1. Sr2BiTaO6 (R-3, No. 148): r²SCAN+D3(BJ)-ATM cell volume (hexagonal axes) 441.3 Å³, number of atoms in the cell 30
2. CaNi2GeN (Cmcm, No. 63): r²SCAN cell volume 271.8 Å³, number of atoms in the cell 20, volume per atom 13.59 Å³
3. Sn3GeO8 (Cmmm, No. 65): MACE-MPA-0+D3(BJ) (machine-learned potential) cell volume 278.9 Å³, number of atoms in the cell 24, volume per atom 11.62 Å³
4. Tl2Fe2O3 (P21/c, No. 14): PBE+U cell volume (14 atoms) 234.8 Å³
5. GaAl2P3 (P3m1, No. 156): r²SCAN+D3(BJ) cell volume (Z = 1) 120.9 Å³
6. MnGeF6 (R-3, No. 148): r²SCAN+rVV10 cell volume (hexagonal axes) 290.4 Å³, number of atoms in the cell 24, volume per atom 12.10 Å³
7. TaTi3 (Fm-3m, No. 225): GGA-PBE cell volume (16 atoms) 278.7 Å³
8. Cs2GaVCl6 (Fm-3m, No. 225): r²SCAN+U+rVV10 cell volume 1138 Å³, number of formula units Z 4, volume per atom 28.46 Å³
9. Ca3Sr (Pm-3m): MACE-MPA-0 (machine-learned potential) cell volume 181.8 Å³, number of atoms in the cell 4
10. LaY3Au4Ge4 (C2/m, No. 12): r²SCAN cell volume (Z = 2) 527.8 Å³
11. Na3SrBiO5 (C2/m, No. 12): r²SCAN+rVV10 cell volume 545.2 Å³, number of formula units Z 4
12. praseodymium chromite (Pnma, No. 62): PBE+U cell volume (Z = 4) 242.8 Å³
13. SrMgCdN2 (I4mm, No. 107): GGA-PBEsol cell volume 170.1 Å³, number of formula units Z 2
14. Cs3Ag2I (P4/mmm, No. 123): MACE-MPA-0+D3(BJ) (machine-learned potential) cell volume (6 atoms) 262.5 Å³, volume per atom 43.75 Å³
15. MgLa2TiO6 (P4/mmm, No. 123): r²SCAN cell volume 119.8 Å³, number of atoms in the cell 10
16. K2Sn2S5 (C2/c, No. 15): r²SCAN+D3 cell volume 938.2 Å³, number of atoms in the cell 36
17. strontium subnitride (R-3m, No. 166): MACE-MPA-0 (machine-learned potential) cell volume (hexagonal axes, Z = 3) 267.9 Å³
18. RhPS (Pmn21, No. 31): r²SCAN cell volume 93.30 Å³, number of atoms in the cell 6
19. AgBrCl (P21/m, No. 11): rVV10 cell volume (6 atoms) 157.8 Å³
20. Hf6Pd16Ga7 (Fm-3m, No. 225): r²SCAN cell volume (116 atoms) 1854 Å³
21. BaCrS2 (P4/nmm, No. 129): r²SCAN+rVV10 cell volume 191.9 Å³, number of atoms in the cell 8
22. EuSr2I6 (C2/c): PBE+U cell volume (36 atoms) 1646 Å³
23. WIr2Co (Cmcm, No. 63): GGA-PBEsol cell volume 213.7 Å³, number of formula units Z 4
24. hexagonal lithium antimonide: HSE06 cell volume 155.8 Å³, number of atoms in the cell 8